With r²SCAN+rVV10, we obtain for SrAgTe2Se4 in I-42m a plasma frequency of 3.12 eV, a r.m.s. Fermi speed of 5.95 ×10⁵ m/s, an electrical resistivity times electron MFP of 31.7 ×10⁻¹⁶ Ω m², a lowest free-carrier plasma energy of 2.99 eV, a plasma frequency along the direction where it is highest of 3.19 eV and a product of bulk resistivity and mean free path (ρ_0λ) along the optimal axis of 31.4 ×10⁻¹⁶ Ω m². Calculations on YMg9Cu2 in I4_1/amd with r2SCAN meta-GGA yield a plasma frequency of 3.54 eV, a r.m.s. Fermi speed of 5.06 ×10⁵ m/s, an electrical resistivity times electron MFP of 22.1 ×10⁻¹⁶ Ω m², a lowest free-carrier plasma energy of 2.99 eV, a plasma frequency along the direction where it is highest of 3.79 eV and a product of bulk resistivity and mean free path (ρ_0λ) along the optimal axis of 19.5 ×10⁻¹⁶ Ω m².